Compound	Space group	System	Method	Remark	Result
Ru$_{5}$WTi$_{6}$	No. 71	-	r2SCAN	-	optical dielectric constant (real part, 633 nm) 18; ε$_{2}$ at 633 nm 43
AlBe$_{3}$PSe$_{3}$	No. 160	-	HSE06	-	calculated E$_{gap}$ 2.7 eV
ZnVCaF$_{6}$	No. 149	-	PBEsol+SOC	-	total magnetic moment per atom 0.3 Bohr magnetons per atom
wurtzite GaN	P63mc	Cd on Ga's site next to a vacancy of Ga	r2SCAN	Cd_Ga–v_Ga(-4) may not be converged; Cd_Ga–v_Ga can rearrange into a lower defect	complex binding energy ((Cd$_{\mathrm{Ga}}$–Va$_{\mathrm{Ga}}$)$^{-4}$ formed from Cd$_{\mathrm{Ga}}^{-1}$ + Va$_{\mathrm{Ga}}^{-3}$, > 0 is attractive) -1.34 eV